Computed values

Compound & Space group & System & Method & Result \\
\hline
TaMo2 & P-3m1 & - & DFT (PBEsol) & stiffness matrix element C13 201.1 GPa; stiffness matrix element C33 352.4 GPa; stiffness matrix element C44 122.3 GPa; ħω_p (directional average) 7.700 eV; ħω_p,ab 7.572 eV; c-axis Drude plasma frequency 7.948 eV \\
Ru2RhPt & P4mm & - & DFT (r2SCAN) & stiffness matrix element C13 206.3 GPa; stiffness matrix element C33 481.3 GPa; stiffness matrix element C44 183.1 GPa; ħω_p (directional average) 8.236 eV; ħω_p,ab 8.820 eV; c-axis Drude plasma frequency 6.924 eV \\
TaRuRhAl & P4mm & - & DFT (PBEsol) & stiffness matrix element C13 198.4 GPa; stiffness matrix element C33 309.3 GPa; stiffness matrix element C44 112.4 GPa; ħω_p (directional average) 5.018 eV; ħω_p,ab 4.898 eV; c-axis Drude plasma frequency 5.250 eV \\
FeAl2F9 & P-3m1 & - & DFT (PBE) & stiffness matrix element C13 89.46 GPa; stiffness matrix element C33 168.0 GPa; stiffness matrix element C44 93.37 GPa; maximum local spin moment 4.186 μB \\
BePd2 & I4/mmm & - & DFT (PBEsol) & stiffness matrix element C13 141.9 GPa; stiffness matrix element C33 290.7 GPa; stiffness matrix element C44 77.87 GPa; VRH Poisson's ratio 0.326; longitudinal sound velocity vl (polycrystalline) 5.408 km/s; aggregate shear-wave velocity VS 2.747 km/s \\
ZnSiN2 & P3m1 & - & DFT (PBE) & stiffness matrix element C13 76.85 GPa; stiffness matrix element C33 367.5 GPa; stiffness matrix element C44 72.17 GPa; VRH Poisson's ratio 0.268; longitudinal sound velocity vl (polycrystalline) 7.850 km/s; aggregate shear-wave velocity VS 4.420 km/s \\
MgZnO2 & P-6m2 & biaxially strained by -2% in the (0001) plane & DFT (PBEsol) & stiffness matrix element C13 101.0 GPa; stiffness matrix element C33 199.1 GPa; stiffness matrix element C44 80.36 GPa; E_strained − E_unstrained 8.073 meV/atom; average in-plane normal stress (+ tensile, − compressive) -5.554 GPa; VRH Poisson's ratio 0.357 \\
AlB2-type ScB2 & - & - & DFT (PBEsol) & stiffness matrix element C13 75.59 GPa; stiffness matrix element C33 382.8 GPa; stiffness matrix element C44 196.1 GPa; VRH Poisson's ratio 0.119; longitudinal sound velocity vl (polycrystalline) 11.23 km/s; aggregate shear-wave velocity VS 7.386 km/s \\